Computed values

Crystal & Symmetry & Functional & Conventional cell volume [Å³] & Number of atoms in the cell & Volume per atom [Å³] \\
\hline
IrGa & P6$_3$/mmc & HSE06 & 63.07 & 4 & 15.77 \\